DFT results

According to DFT (r2SCAN), Na$_2$CuRhCl$_6$ (R3) has an E above hull of 41 meV atom⁻¹, a cohesive energy E$_c$ of 3.20 eV/atom and a crystallographic density D$_x$ of 3.40 g/cm^3.

According to r2SCAN+U, CuNiO$_2$(110) surface (C2/m) (outermost layer O, subsurface CuNi) has a filled surface-state position with respect to the VB maximum of 0.28 eV, an unoccupied surface-state position below the conduction band edge of 0.31 eV and a tensile surface stress τ averaged over in-plane directions of 0.9 N/m.

At the DFT (r2SCAN) level, SrO2 (C2/c) shows an elastic stiffness constant C$_{44}$ of 27.5 GPa, an elastic stiffness constant C$_{55}$ of 43.4 GPa, an elastic stiffness constant C$_{66}$ of 28.8 GPa, an elastic stiffness constant C$_{15}$ of -5.6 GPa, an elastic stiffness constant C$_{25}$ of -16.1 GPa and an elastic stiffness constant C$_{35}$ of -10.7 GPa.

According to DFT (r2SCAN), HfTiSi (P$\bar{6}$2m) has a N_5d(E$_F$) of Hf in states/(eV·Hf atom) of 0.47, a N_3d(E$_F$) of Ti in states/(eV·Ti atom) of 0.66 and a N_3p(E$_F$) of Si in states/(eV·Si atom) of 0.075.

According to DFT (r2SCAN), NaMg$_2$V$_3$O$_{10}$ (P$\bar{1}$) has a minimum V–O interatomic distance of 1.64 Å, a minimum Mg–O interatomic distance of 2.03 Å and a minimum Na–O interatomic distance of 2.39 Å.

At the evGW0@r2SCAN level, SrAg$_2$SnS$_3$Se (P2) shows an energy at which optical absorption first reaches 10 per micrometre of 2.890 eV, a reflectivity R(λ = 589 nm) of 21.65 %, a refractive index at a wavelength of 589 nm of 2.740, an extinction coefficient κ (λ = 589 nm) of 0.021, a refractive index at a wavelength of 193 nm of 2.346 and an extinction coefficient κ (λ = 193 nm) of 1.690.

According to DFT (r2SCAN), Ca2Pt3AuSn4 (P-4m2) has a σ$_{abs}$/V for a small spherical nanoparticle in water at λ = 400–700 nm of 28 μm²/μm³ and a σ$_{abs}$/V for a small spherical nanoparticle in water at λ = 700–1350 nm of 5.6 μm²/μm³.

At the DFT (r2SCAN) level, Pd$_7$Al$_2$Sn (I4/mmm) shows a 4d orbital population per Pd atom (occupied states) of 9.4, a Pd 4d-band center vs. E$_F$ (occupied states) of -3.03 eV, a 3p orbital population per Al atom (occupied states) of 2.0, an Al 3p-band center vs. E$_F$ (occupied states) of -3.41 eV, a 5s orbital population per Sn atom (occupied states) of 1.4 and a Sn 5s-band center vs. E$_F$ (occupied states) of -7.81 eV.

At the DFT (r2SCAN) level, Zr$_2$Rh$_3$In$_2$ (R$\bar{3}$m) shows a 4d orbital population per Zr atom (occupied states) of 2.8, a Zr 4d-band center vs. E$_F$ (occupied states) of -3.01 eV, a 4d orbital population per Rh atom (occupied states) of 8.3, a Rh 4d-band center vs. E$_F$ (occupied states) of -3.03 eV, a 5s orbital population per In atom (occupied states) of 1.1 and an In 5s-band center vs. E$_F$ (occupied states) of -6.41 eV.

According to r2SCAN+rVV10, C$_{34}$H$_{28}$Cl$_4$Cu$_2$N$_2$O$_8$ (P$\bar{1}$) has a minimum H–C interatomic distance of 1.08 Å, a minimum C–O interatomic distance of 1.26 Å, a minimum N–C interatomic distance of 1.33 Å, a closest C–C contact distance of 1.39 Å, a minimum C–Cl interatomic distance of 1.78 Å and a minimum Cu–O interatomic distance of 1.96 Å.

At the DFT (r2SCAN) level, Sr3Al2ZrO9 (P-3m1) shows a minimum Al–O interatomic distance of 1.87 Å, a minimum Zr–O interatomic distance of 2.06 Å and a minimum Sr–O interatomic distance of 2.72 Å.

At the r2SCAN+rVV10 level, CdPo(110) surface (F$\bar{4}$3m) shows a specific surface energy of 0.3 J/m2.

According to DFT (r2SCAN), La$_2$Ir$_4$AuAs$_3$ (P$\bar{4}$m2) has a minimum Ir–As interatomic distance of 2.36 Å, a minimum Ir–Au interatomic distance of 2.62 Å and a minimum La–Ir interatomic distance of 3.18 Å.

According to r2SCAN+rVV10, KMnAuS$_2$ (Cmme) has an absolute local spin moment on Mn including SOC of 4.04 Bohr magnetons.

At the r2SCAN+rVV10 level, the ZrB$_2$ (0001)/InSe (0001) (P$\bar{6}$m2) interface shows a d$_{min}$ (film–substrate) of 2.57 Å and an interfacial dipole of -0.32 eV.

At the r2SCAN+rVV10 level, Tl$_5$I$_5$Cl (C2/m) shows a mean atomic volume of 40 Å³ per atom.

At the r2SCAN+SOC level, YbB$_6$ (Pm$\bar{3}$m) (remark: The undoped crystal's own electrons and holes change the coefficient by 10 μV/K or more up to 10²¹ per cm³ at 300 K, up to 10²¹ at 600 K and up to 10²¹ at 900 K, and the second set's often at heavier doping and lower temperature too. Those values, of which some even have their sign reversed, hang on the gap, and on giving electrons and holes the same relaxation time. r2SCAN usually makes a gap too narrow; The holes are so heavy that they may hop rather than move in bands, which the calculation assumes) shows an intrinsic carrier density at 300 K of 7.4e+20 cm^-3, an intrinsic carrier density at 600 K of 1.6e+21 cm^-3 and an intrinsic carrier density at 900 K of 2.3e+21 cm^-3.

At the DFT (r2SCAN) level, Lu$_4$P$_3$Bi (Pm$\bar{3}$m) shows an enthalpy of formation of -1.4 eV/atom.

At the DFT (r2SCAN) level, Y$_2$ScAl (P4/mmm) shows a σ$_{abs}$/V for a small spherical nanoparticle in water at λ = 400–700 nm of 24 μm²/μm³ and a σ$_{abs}$/V for a small spherical nanoparticle in water at λ = 700–1350 nm of 4.3 μm²/μm³.

At the hybrid DFT (HSE06) level, N on Se's site in BaLaAgSe2S (Cmcm) (remark: further charges may be stable) shows an acceptor level (0/-) above E$_v$ of 0.71 eV and an acceptor level (0/-) below E$_c$ of 1.60 eV.

At the DFT (r2SCAN) level, Cu$_2$MgO$_4$ (I4$_1$/a) shows a mean atomic volume of 10 Å³ per atom.

According to DFT (r2SCAN), a dilute Ag solute in θ-CuAl2 (I4/mcm) (remark: it replaces Cu; with a chemical potential of -0.48 eV for the replaced atom) has an enthalpy of solution from the pure element of 0.52 eV.

At the r2SCAN+rVV10 level, (NH3OH)3PO4 (R3c) shows an average Bader charge of N of -0.66 e, an average Bader charge of H of 0.55 e, an average Bader charge of P of 3.86 e and an average Bader charge of O of -1.22 e.

At the DFT (r2SCAN) level, Y3Mg3Zn8 (Immm) (remark: metallic, and in good metals electrons carry most of the heat) shows a K/G of 1.95, a P-wave velocity V$_P$ of 4.65 km/s, a transverse speed of sound of 2.57 km/s, a mean acoustic wave velocity of 2.86 km/s, a θ$_{Debye}$ of 319 K and a lower limit of lattice thermal conductivity of 0.76 W/mK.

At the DFT (r2SCAN) level, Y$_2$Ni$_3$RhAs$_4$ (P$\bar{4}$m2) shows an elastic stiffness constant C$_{11}$ of 187 GPa, an elastic stiffness constant C$_{12}$ of 105 GPa, an elastic stiffness constant C$_{13}$ of 113 GPa, an elastic stiffness constant C$_{33}$ of 213 GPa, an elastic stiffness constant C$_{44}$ of 55.1 GPa and an elastic stiffness constant C$_{66}$ of 30.8 GPa.

At the DFT (LDA) level, Ba$_2$SnTiO$_6$ (Fm$\bar{3}$m) shows a ΔE (vs. P4/mmm phase) of -9.45 meV atom⁻¹.

According to DFT (r2SCAN), Ho2S3 (Pnma) has a B$_0$ of 87 GPa.

According to DFT (r2SCAN), HgCdZn$_2$S$_4$ (I$\bar{4}$2m) has a mean atomic volume of 22 Å³ per atom.

At the DFT (r2SCAN) level, Sm5TlGa2 (I4/mcm) (no spin) shows a mean atomic volume of 28 Å³ per atom.

According to DFT (r2SCAN), Y$_2$AgCuO$_4$ (P$\bar{6}$m2) (remark: signs depend on the cell's orientation) has a piezoelectric modulus d$_{22}$ of 0.2 pC/N.

At the DFT (r2SCAN) level, Mg$_2$Pd$_3$Ga (P$\bar{3}$m1) shows an elastic stiffness constant C$_{11}$ of 195 GPa, an elastic stiffness constant C$_{12}$ of 99.6 GPa, an elastic stiffness constant C$_{13}$ of 78.3 GPa, an elastic stiffness constant C$_{33}$ of 209 GPa, an elastic stiffness constant C$_{44}$ of 27.2 GPa and an elastic stiffness constant C$_{14}$ of -26.6 GPa.

At the DFT (r2SCAN) level, Mn$_4$BiSb$_3$ (Pmm2) shows a 3d orbital population per Mn atom (occupied states) of 5.5, a Mn 3d-band center vs. E$_F$ (occupied states) of -3.44 eV, a 6s orbital population per Bi atom (occupied states) of 1.8, a Bi 6s-band center vs. E$_F$ (occupied states) of -11.37 eV, a 6p orbital population per Bi atom (occupied states) of 3.7 and a Bi 6p-band center vs. E$_F$ (occupied states) of -3.08 eV.